Na2UF8 [I4/mmm] | HSE06 | theoretical direct band gap 4.67 eV | theoretical band gap including spin-orbit coupling 4.47 eV
Pb2SbI [R-3m] | r2SCAN+rVV10 | mean atoms-in-molecules (AIM) basin volume for Pb 29.6 Å^3 | mean atoms-in-molecules (AIM) basin volume for Sb 38.0 Å^3 | mean atoms-in-molecules (AIM) basin volume for I 45.1 Å^3
V4AuSiC2 [P-6m2] | PBEsol | lowest zone-center optical phonon frequency (negative if imaginary) 82.51 cm⁻¹ | phonon-induced electrical resistivity parallel to the basal plane at 300 K 27.85 uOhm cm | phonon resistivity ρph parallel to c at T = 300 K 48.05 uOhm cm | electron-phonon coupling strength λ 0.381 | electron mean free path at 300 K 4.402 nm
Zn3Mn9O16 [P-4m2] | r2SCAN | compression modulus 153 GPa
Gd0.5Y0.5NbO4 [C2/c], random mixed crystal | r2SCAN | formation enthalpy -3.44 eV/atom
Ag3NSeO3 [R3c] | r2SCAN+SOC (remark: The undoped crystal's own electrons and holes change the coefficient by 10 μV/K or more up to 10¹⁹ per cm³ at 900 K, and the second set's often at heavier doping and lower temperature too. Those values, of which some even have their sign reversed, hang on the gap, and on giving electrons and holes the same relaxation time. r2SCAN usually makes a gap too narrow. HSE06 gives these bands a gap of 1.84 eV) | intrinsic σ/τ at 600 K 0.0015 ×10¹⁸ per Ω m s | intrinsic σ/τ at 900 K 0.051 ×10¹⁸ per Ω m s
β-PdCu, neutral vacant Pd site (Va_Pd) | r2SCAN | total magnetic moment change ΔM upon vacancy formation 0.00 Bohr magnetons
ZrP2O6H2 [P-3m1], -0.8% (0001) biaxial strain | rev-vdW-DF2 | conduction-band effective mass 1.06 m_e
SrVOF5 [Pbcm] | r2SCAN | magnitude of the V quadrupole coupling constant 8.66 MHz | highest pure quadrupole resonance frequency of vanadium 1.85 MHz | EFG tensor eigenvalue Vzz for O -3.68 ×10²¹ V/m² | ηQ(O) 0.05 | magnitude of the O quadrupole coupling constant 2.28 MHz | highest pure quadrupole resonance frequency of oxygen 0.683 MHz
WNbMoAl [P4mm] | r2SCAN | DOS within ~0.2 eV of EF 0.762 states/eV per atom | unscreened plasma energy averaged over polarisation directions 4.172 eV | free-carrier plasma energy in the ab plane 4.094 eV | c-axis Drude plasma frequency 4.325 eV | orientation-averaged ρλ product 12.39 10⁻¹⁶ Ω m² | ρ0λ within the basal plane 12.60 10⁻¹⁶ Ω m²
Cs3KAuI2Cl [Pm] | SevenNet-l3i5 (machine-learned potential) | lowest zone-center optical phonon frequency (negative if imaginary) 16.36 cm⁻¹
amorphous Si58H42 at 1.839 g/cm³ | r2SCAN+rVV10 (remark: a learned potential made the glass; this method failed its lab check; its conductivities tend to be low) | kAF (T = 100 K) 0.289 W/m-K | kAF (T = 150 K) 0.364 W/m-K | kAF (T = 200 K) 0.412 W/m-K | kAF (T = 250 K) 0.444 W/m-K | kAF (T = 400 K) 0.492 W/m-K | kAF (T = 500 K) 0.506 W/m-K
YNi2Zn5 [Immm] | r2SCAN | position of the reflectivity dip 510 nm | reflectivity at the dip 54 %
LuBiO3 [Pnma], (010) slab, half a plane of BiO termination above O, from the bulk band edges | HSE06 | surface electron affinity (EA) 1.36 eV
a-Sn0.45Zn0.21Ga0.2Zr0.14O1.69 | r2SCAN+rVV10 (remark: a learned potential made the glass) | Cahill–Pohl κ_min at 300 K 1.0 W/m-K | Cahill–Pohl κ_min in the high-temperature limit 1.2 W/m-K | longitudinal sound velocity 5.55 km/s | transverse speed of sound 2.86 km/s
Ba2Cu2STeSe [Cm] | HSE06 | lowest zone-center optical phonon frequency (negative if imaginary) 53.90 cm⁻¹